ZnCN2 (I-42d), Al on Zn's site, in equilibrium with the phases into which the crystal would decompose by r2SCAN with HSE06 band edges (remark: further charges may be stable) → defect formation energy with E_F halfway between the VBM and CBM 1.17 eV
BaMg3TiN4 (Cm), Al on Mg's site, site 2a at 0.65 0 0.83, in the growth that favours it most by r2SCAN with HSE06 band edges (remark: further charges may be stable) → defect formation energy with E_F halfway between the VBM and CBM -0.32 eV
K2GeAs2 (Ibam, No. 72), germanium self-interstitial (Ge_i), in the growth that favours it most by r2SCAN+rVV10 with HSE06 band edges → defect formation energy with E_F halfway between the VBM and CBM 1.70 eV
Cu2CdGeSeS3 (Cm), Mg on Cu's site, in the growth that favours it most by r2SCAN with HSE06 band edges → defect formation energy with E_F halfway between the VBM and CBM 0.64 eV
Ag3NSeO3 (R3c, No. 161), carbon-for-oxygen substitution (C_O), in equilibrium with the phases into which the crystal would decompose by r2SCAN with HSE06 band edges → defect formation energy with E_F halfway between the VBM and CBM 3.97 eV
Ca(OH)Cl (P63mc), N on O's site, in the growth that favours it most by r2SCAN with HSE06 band edges → defect formation energy with E_F halfway between the VBM and CBM 3.64 eV
CsDyS4 (P4/nbm, No. 125), hydrogen interstitial defect (H_i), in the growth that favours it most by r2SCAN+rVV10 with HSE06 band edges → defect formation energy with E_F halfway between the VBM and CBM 1.05 eV
orthorhombic Ca3AsN, arsenic vacancy (V_As), in the growth that favours it most by r2SCAN with HSE06 band edges (remark: further charges may be stable) → defect formation energy with E_F halfway between the VBM and CBM 0.24 eV